Calculated properties

tetragonal ZnV2Te4 (space group I41/amd) / r2SCAN+SOC / local orbital moment on V for spin quantisation along the c axis -0.040 μ_B / orbital moment of V for a-axis magnetisation -0.029 μ_B
Sc2CrHfS6 (space group R3) / r2SCAN+SOC / local orbital moment on Cr with [1 −0.37 0.35] as the spin quantisation axis -0.031 μ_B
Fr2CoO3 (space group Cmcm) / r2SCAN+SOC / orbital moment of Co for a-axis magnetisation 0.044 μ_B
tetragonal VFeZn2 (space group I4/mmm) / r2SCAN+SOC / local orbital moment on V for spin quantisation along the c axis -0.028 μ_B / orbital moment of V for a-axis magnetisation -0.025 μ_B
Sr6YCr(BO3)6 (space group R-3) / r2SCAN+SOC / local orbital moment on Cr for spin quantisation along the c axis -0.026 μ_B / orbital moment of Cr for a-axis magnetisation -0.025 μ_B
Ta5FeRu4 (space group P4/mmm) / r2SCAN+SOC / local orbital moment on Fe for spin quantisation along the c axis 0.070 μ_B / orbital moment of Fe for a-axis magnetisation 0.060 μ_B
cubic ScHfFe4 (space group F-43m) / r2SCAN+SOC / orbital moment of Sc for a-axis magnetisation -0.005 μ_B / orbital moment of Hf for a-axis magnetisation -0.038 μ_B / orbital moment of Fe for a-axis magnetisation 0.040 μ_B
rhombohedral Y2Co3Ni (space group R-3m) / r2SCAN+SOC / local orbital moment on Y for spin quantisation along the c axis -0.003 μ_B / local orbital moment on Co for spin quantisation along the c axis 0.068 μ_B / local orbital moment on Ni for spin quantisation along the c axis 0.011 μ_B / orbital moment of Co for a-axis magnetisation 0.063 μ_B
cubic K2MnVF6 (space group Fm-3m) / r2SCAN+SOC / orbital moment of V for a-axis magnetisation -0.026 μ_B
orthorhombic NbMnRh2 (space group Pmmn) / r2SCAN+SOC / local orbital moment on Nb for spin quantisation along the c axis -0.008 μ_B / m_orb(Nb) for M ∥ b -0.005 μ_B / m_orb(Rh) for M ∥ b 0.002 μ_B
TaMnCoIr (space group Pmmm) / r2SCAN+SOC / orbital moment of Co for a-axis magnetisation 0.065 μ_B
tetragonal Fe2AlSi (space group P4/mmm) / r2SCAN+SOC / local orbital moment on Fe for spin quantisation along the c axis 0.013 μ_B / orbital moment of Fe for a-axis magnetisation 0.013 μ_B
rhombohedral Ca3Ni6Pd2Pt (space group R-3m) / r2SCAN+SOC / local orbital moment on Ni for spin quantisation along the c axis 0.038 μ_B / local orbital moment on Pd for spin quantisation along the c axis 0.008 μ_B / local orbital moment on Pt for spin quantisation along the c axis 0.019 μ_B / orbital moment of Ni for a-axis magnetisation 0.039 μ_B / orbital moment of Pd for a-axis magnetisation 0.011 μ_B / orbital moment of Pt for a-axis magnetisation 0.026 μ_B
TiVPt2 (space group P4/mmm) / r2SCAN+SOC / local orbital moment on V for spin quantisation along the c axis 0.003 μ_B / orbital moment of V for a-axis magnetisation 0.004 μ_B
Mn2RuSi (space group F-43m) / r2SCAN+SOC / Ru orbital moment for magnetization along [1 −1 1] -0.003 μ_B
tolbachite (CuCl2) (space group C2/m) / r2SCAN+SOC / local orbital moment on Cu with [0.07 1 0.07] as the spin quantisation axis 0.022 μ_B / local orbital moment on Cu with [0.96 −0.30 1] as the spin quantisation axis 0.022 μ_B
tetragonal Mn3Ni4Ga (space group I4/mmm) / r2SCAN+SOC / local orbital moment on Ni for spin quantisation along the c axis 0.042 μ_B / orbital moment of Ni for a-axis magnetisation 0.034 μ_B
TaFeNiIr (space group Pmmm) / r2SCAN+SOC / local orbital moment on Ir for spin quantisation along the c axis 0.025 μ_B
hexagonal LaMn2Ir3 (space group P6/mmm) / r2SCAN+SOC / local orbital moment on Mn for spin quantisation along the c axis 0.023 μ_B / orbital moment of La for a-axis magnetisation 0.001 μ_B / orbital moment of Mn for a-axis magnetisation 0.051 μ_B
cubic Zr3Fe3N (space group Fd-3m) / r2SCAN+SOC / orbital moment of Zr for a-axis magnetisation -0.010 μ_B
tetragonal TiCr3Ni12 (space group P4/mmm) / r2SCAN+SOC / local orbital moment on Ti for spin quantisation along the c axis -0.003 μ_B / orbital moment of Ti for a-axis magnetisation -0.004 μ_B
tetragonal FrBa2Cr2F11 (space group I4/mmm) / r2SCAN+SOC / local orbital moment on Cr for spin quantisation along the c axis -0.025 μ_B / orbital moment of Cr for a-axis magnetisation -0.026 μ_B
NiCu (space group P-6m2) / r2SCAN+SOC / local orbital moment on Ni for spin quantisation along the c axis 0.046 μ_B / orbital moment of Ni for a-axis magnetisation 0.036 μ_B
Co3FeS8 (space group R-3) / r2SCAN+SOC / local orbital moment on Fe for spin quantisation along the c axis -0.001 μ_B
tetragonal Mn2VF8 (space group I-42m) / r2SCAN+SOC / local orbital moment on Mn for spin quantisation along the c axis -0.004 μ_B / local orbital moment on V for spin quantisation along the c axis -0.022 μ_B / orbital moment of Mn for a-axis magnetisation -0.003 μ_B / orbital moment of V for a-axis magnetisation -0.022 μ_B
hexagonal potassium hexafluoromanganate (K2MnF6) (space group P63mc) / r2SCAN+SOC / local orbital moment on Mn for spin quantisation along the c axis -0.017 μ_B
orthorhombic ZrNiRhPd (space group Pmmm) / r2SCAN+SOC / m_orb(Pd) for M ∥ b 0.006 μ_B
HfZrFe (space group C2/m) / r2SCAN+SOC / Fe orbital moment for magnetization along [1 0 −2] 0.042 μ_B / m_orb(Fe) for M ∥ b 0.029 μ_B
tetragonal TiV2Ga (space group P42/mmc) / r2SCAN+SOC / local orbital moment on V for spin quantisation along the c axis -0.019 μ_B / orbital moment of V for a-axis magnetisation -0.018 μ_B
tetragonal Hf3Fe2Ru (space group P4/mmm) / r2SCAN+SOC / local orbital moment on Fe for spin quantisation along the c axis 0.013 μ_B
MnNi2Au (space group P4/mmm) / r2SCAN+SOC / local orbital moment on Ni for spin quantisation along the c axis 0.039 μ_B / local orbital moment on Au for spin quantisation along the c axis 0.040 μ_B / orbital moment of Au for a-axis magnetisation 0.044 μ_B
tetragonal MnFe2PtN (space group P4/mmm) / r2SCAN+SOC / local orbital moment on Pt for spin quantisation along the c axis 0.102 μ_B / local orbital moment on N for spin quantisation along the c axis 0.002 μ_B